Computed values

- Sr3WCr2MnCu2 (P-3m1, no. 164): r2SCAN meta-GGA density 5.10 g/cm³, energy above competing phases 60 meV/atom, states at Fermi level 0.48 per eV per atom
- Ta6NbFe5 (Immm, no. 71): r2SCAN meta-GGA magnetisation 0.29 T, spin polarisation at Fermi level 28 %